Simulation summary

La4FeGa3O12 (P-1); r²SCAN+U; per-axis rms displacement of La atoms from equilibrium at 298 K: 0.071 angstrom; per-axis rms displacement of Fe atoms from equilibrium at 298 K: 0.061 angstrom; per-axis rms displacement of Ga atoms from equilibrium at 298 K: 0.059 angstrom; per-axis rms displacement of O atoms from equilibrium at 298 K: 0.082 angstrom
Cu2MgSiS4 (I-42m); DFT-r2SCAN; per-axis rms displacement of Cu atoms from equilibrium at 298 K: 0.122 angstrom; per-axis rms displacement of Mg atoms from equilibrium at 298 K: 0.113 angstrom; per-axis rms displacement of Si atoms from equilibrium at 298 K: 0.083 angstrom; per-axis rms displacement of S atoms from equilibrium at 298 K: 0.093 angstrom
In4GeS4 (Pa-3); DFT-r2SCAN; per-axis rms displacement of In atoms from equilibrium at 298 K: 0.113 angstrom; per-axis rms displacement of Ge atoms from equilibrium at 298 K: 0.103 angstrom; per-axis rms displacement of S atoms from equilibrium at 298 K: 0.110 angstrom
Sr5Ag2O8 (I4/mmm); DFT-r2SCAN; per-axis rms displacement of Ag atoms from equilibrium at 298 K: 0.073 angstrom; per-axis rms displacement of Sr atoms from equilibrium at 298 K: 0.090 angstrom; per-axis rms displacement of O atoms from equilibrium at 298 K: 0.092 angstrom